Calculated properties

r²SCAN run on Ge2Ir2Na (I4/mmm, no. 139) finished: total spin moment = 0.00 μB per formula unit
r²SCAN run on VCrC2 (R-3m) finished: net moment per formula unit = 0.00 μB